zeolitic SiO₂ (framework code ATS, P = 8 bar, T = 360 K), 5% Cl2 in N2, emptied to 0.02 bar by PBE-D4 => uptake difference q_ads − q_des 1.48 mmol/g